Calculated properties

When the barium strontium iodide Ba2SrI6 (space group P-62m, #189) (at 300 kelvin) is calculated with r²SCAN+rVV10, the percentage ratio of third-order to harmonic forces under classical thermal sampling is 21, the four-phonon scattering as a percentage of all scattering of heat-carrying phonons is 14 and the tunnelling contribution as a percentage of thermal conductivity is 27.
When CaMnSiO4 (space group Pnma, #62) (at 600 kelvin) is calculated with r²SCAN+U, the percentage ratio of third-order to harmonic forces under classical thermal sampling is 20, the four-phonon scattering as a percentage of all scattering of heat-carrying phonons is 12 and the tunnelling contribution as a percentage of thermal conductivity is 22.
When hexagonal Gd2O3 (space group P-3m1) (at 300 K) is calculated with r²SCAN, the percentage ratio of third-order to harmonic forces under classical thermal sampling is 15, the four-phonon scattering as a percentage of all scattering of heat-carrying phonons is 13 and the tunnelling contribution as a percentage of thermal conductivity is 5.
When the calcium palladium vanadium oxide CaPdVO5 (space group P-1, #2) (at 300 kelvin) is calculated with r²SCAN, the percentage ratio of third-order to harmonic forces under classical thermal sampling is 16, the four-phonon scattering as a percentage of all scattering of heat-carrying phonons is 14 and the tunnelling contribution as a percentage of thermal conductivity is 14.
When the magnesium cadmium selenide Mg4CdSe5 (space group P3m1, #156) (at 300 kelvin) is calculated with r²SCAN+rVV10, the percentage ratio of third-order to harmonic forces under classical thermal sampling is 22 and the four-phonon scattering as a percentage of all scattering of heat-carrying phonons is 18.
We ran r²SCAN on lithium nitridovanadate (space group P4_2/nmc, #137) (at 600 kelvin) and found that its percentage ratio of third-order to harmonic forces under classical thermal sampling is 23, its four-phonon scattering as a percentage of all scattering of heat-carrying phonons is 24 and its tunnelling contribution as a percentage of thermal conductivity is 39.
When YMnAlS4 (space group Imma) (at 600 K) is calculated with r²SCAN, the percentage ratio of third-order to harmonic forces under classical thermal sampling is 28, the four-phonon scattering as a percentage of all scattering of heat-carrying phonons is 18 and the tunnelling contribution as a percentage of thermal conductivity is 20.
When the sodium calcium aluminum phosphide Na3Ca3AlP4 (space group P6_3mc, #186) (at 300 kelvin) is calculated with r²SCAN, the percentage ratio of third-order to harmonic forces under classical thermal sampling is 20, the four-phonon scattering as a percentage of all scattering of heat-carrying phonons is 7 and the tunnelling contribution as a percentage of thermal conductivity is 20.
When the strontium calcium oxide Sr2CaO3 (space group P-3m1, #164) (at 300 kelvin) is calculated with r²SCAN, the percentage ratio of third-order to harmonic forces under classical thermal sampling is 15, the four-phonon scattering as a percentage of all scattering of heat-carrying phonons is 7 and the tunnelling contribution as a percentage of thermal conductivity is 3.
When Ag2ZnIn2S5 (space group Cm) (at 300 K) is calculated with r²SCAN, the percentage ratio of third-order to harmonic forces under classical thermal sampling is 23, the four-phonon scattering as a percentage of all scattering of heat-carrying phonons is 34 and the tunnelling contribution as a percentage of thermal conductivity is 9.
When Sr4TeSe3 (space group P2/c) (at 300 K) is calculated with r²SCAN+rVV10, the percentage ratio of third-order to harmonic forces under classical thermal sampling is 18 and the four-phonon scattering as a percentage of all scattering of heat-carrying phonons is 11.
We ran r²SCAN on La8O8Te3Se (space group P4/mmm, #123) (at 600 kelvin) and found that its percentage ratio of third-order to harmonic forces under classical thermal sampling is 20 and its four-phonon scattering as a percentage of all scattering of heat-carrying phonons is 18.
We ran r²SCAN+U on Mg2NiO3 (space group Immm) (at 300 K) and found that its percentage ratio of third-order to harmonic forces under classical thermal sampling is 15, its four-phonon scattering as a percentage of all scattering of heat-carrying phonons is 6 and its tunnelling contribution as a percentage of thermal conductivity is 1.
We ran r²SCAN+rVV10 on TiGeTe6 (space group C2/m, #12) (at 300 kelvin) and found that its percentage ratio of third-order to harmonic forces under classical thermal sampling is 19, its four-phonon scattering as a percentage of all scattering of heat-carrying phonons is 14 and its tunnelling contribution as a percentage of thermal conductivity is 5.
When AgCuGa2Te2Se2 (space group C2, #5) (at 300 kelvin) is calculated with r²SCAN+rVV10, the percentage ratio of third-order to harmonic forces under classical thermal sampling is 22, the four-phonon scattering as a percentage of all scattering of heat-carrying phonons is 20 and the tunnelling contribution as a percentage of thermal conductivity is 5.
We ran r²SCAN on In2SiO5 (space group Pnnm, #58) (at 600 kelvin) and found that its percentage ratio of third-order to harmonic forces under classical thermal sampling is 21, its four-phonon scattering as a percentage of all scattering of heat-carrying phonons is 14 and its tunnelling contribution as a percentage of thermal conductivity is 14.
When BiFeSbO6 (space group P312) (at 600 K) is calculated with r²SCAN+U, the percentage ratio of third-order to harmonic forces under classical thermal sampling is 23, the four-phonon scattering as a percentage of all scattering of heat-carrying phonons is 8 and the tunnelling contribution as a percentage of thermal conductivity is 14.
We ran r²SCAN on the cobalt iron sulfide Co2FeS4 (space group Fd-3m, #227) (at 600 kelvin) and found that its percentage ratio of third-order to harmonic forces under classical thermal sampling is 26, its four-phonon scattering as a percentage of all scattering of heat-carrying phonons is 9 and its tunnelling contribution as a percentage of thermal conductivity is 5.
When GaSnAsO6 (space group P-31c, #163) (at 600 kelvin) is calculated with r²SCAN, the percentage ratio of third-order to harmonic forces under classical thermal sampling is 17, the four-phonon scattering as a percentage of all scattering of heat-carrying phonons is 4 and the tunnelling contribution as a percentage of thermal conductivity is 7.
When SrGaGeH (space group P3m1, #156) (at 600 kelvin) is calculated with r²SCAN, the percentage ratio of third-order to harmonic forces under classical thermal sampling is 28 and the tunnelling contribution as a percentage of thermal conductivity is 3.
When monoclinic gallium oxide (at 600 kelvin) is calculated with r²SCAN, the percentage ratio of third-order to harmonic forces under classical thermal sampling is 20, the four-phonon scattering as a percentage of all scattering of heat-carrying phonons is 10 and the tunnelling contribution as a percentage of thermal conductivity is 7.
We ran r²SCAN+rVV10 on LuOI (space group P4/nmm) (at 300 K) and found that its percentage ratio of third-order to harmonic forces under classical thermal sampling is 15, its four-phonon scattering as a percentage of all scattering of heat-carrying phonons is 11 and its tunnelling contribution as a percentage of thermal conductivity is 2.
When MnInO3 (space group P63cm) (at 300 K) is calculated with r²SCAN+U, the percentage ratio of third-order to harmonic forces under classical thermal sampling is 16, the four-phonon scattering as a percentage of all scattering of heat-carrying phonons is 12 and the tunnelling contribution as a percentage of thermal conductivity is 13.
We ran r²SCAN on the rubidium scandium sulfide RbScS2 (space group R-3m, #166) (at 600 kelvin) and found that its percentage ratio of third-order to harmonic forces under classical thermal sampling is 27, its four-phonon scattering as a percentage of all scattering of heat-carrying phonons is 14 and its tunnelling contribution as a percentage of thermal conductivity is 7.